First-principles data

With LDA, we obtain for SrCaO4 (C2) (remark: without LO-TO splitting) a maximum zone-center phonon frequency (no LO-TO splitting) of 896 cm-1.
With r²SCAN, we obtain for Li₂HgGeS₂Se₂ (C2) a lowest optical-branch frequency at the BZ center (negative for an imaginary mode) of 45.32 cm-1, a ⟨ε_∞⟩ of 5.950 and a static refractive index n(0) averaged over directions of 2.439.
With HSE12s, we obtain for W4Al3 (I4/mmm) a theoretical band-gap energy of 0.0 eV.
Calculations on Ti₂Rh (I4/mmm) (-0.5% isotropic strain within the (100) plane) with SCAN+rVV10 yield a N(E) within ~0.2 eV of E_F of 0.414 states/eV per atom, an average v_F of 4.379 10⁵ m/s, a strain-induced change in total energy of 0.743 meV per atom and an average in-plane stress (tensile positive) of -1.634 GPa.
With PBE0, we obtain for a complex of a Be-on-Al substitution and an Al vacancy defect in w-aluminum nitride (remark: Be_Al–v_Al(-4) may not be converged; Be_Al–v_Al can rearrange into a lower defect) an ε(3−/4−) − E_v of 4.15 eV.
With r²SCAN, we obtain for HfTiN (Pmn2₁) an occupation n_5d per Hf atom of 2.8, a centroid of the occupied Hf 5d PDOS (E_F = 0) of -2.37 eV, an occupation n_3d per Ti atom of 2.7, a centroid of the occupied Ti 3d PDOS (E_F = 0) of -1.99 eV, an occupation n_2p per N atom of 4.1 and a centroid of the occupied N 2p PDOS (E_F = 0) of -5.27 eV.
Calculations on a random alloy of Zn0.75Fe0.25Cr2O4 (Fd-3m) with r²SCAN+U yield an E_f of -2.2 eV per atom.
With r²SCAN+rVV10, we obtain for Ga₂GeBi (I4̄2d) an unscreened intraband plasma energy of 4.99 eV, a lowest plasmon excitation energy of 13.92 eV, a solar absorptance of an opaque sample of 53 %, a visible light transmission (VLT) through a 10 nm film of 47 %, a spectral width of the hyperbolic regime of 0.00 eV and a mean interband ε″ (800–2500 nm) of 5.2.
With r²SCAN, we obtain for a Pt-on-Zr substitution in amorphous O-Zr (33.3 at.% Zr, balance O) (mean value for the sites sampled) (remark: the same calculation in HSE06 failed its lab check; a learned potential made the glass) an ε(2−/4−) − E_v of 3.27 eV.
Calculations on the InSb/MgTe heterojunction grown on InSb(110) with HSE06 + SOC yield a hole barrier from the first layer into the second layer of 1.502 eV, a theoretical band gap E_g of the first layer of 0.077 eV and a theoretical band gap E_g of the second layer of 2.893 eV.
With r²SCAN, we obtain for Y₃InO₆ (R3̄) an incompressibility of 153 GPa.
With r²SCAN, we obtain for a N-on-O substitution (site 2 of 2) in ordered MgW₀.₅Mo₀.₅O₃ (R3) (1-in-24 replacement) an energy of substitution of 2.4 eV.
Calculations on Sr3Fe3NbSi2O14 (P321) (at 300 K) with r²SCAN+U yield a median mean free path of heat carriers of 2.2 nm, a median phonon group velocity (heat-carrying modes) of 2.0 km/s and a median lifetime of the phonons responsible for heat conduction of 1.2 ps.
With HSE06, we obtain for Fe₂CoGe (P4/mmm) (remark: doubtful) an incompressibility of 131 GPa.
With r²SCAN+rVV10, we obtain for K₂BeVSe₄ (Fddd) a V/N of 27 Å³/atom.
Calculations on C₁₁H₉N₃O₂S (P2₁) with r²SCAN+rVV10 shifted to the HSE06 gap yield a theoretical energy difference ΔE (absorption onset minus band gap) of 0.18 eV and a limiting efficiency of a 0.5-micrometre-thick solar cell based on the direct absorption spectrum of 10.8 %.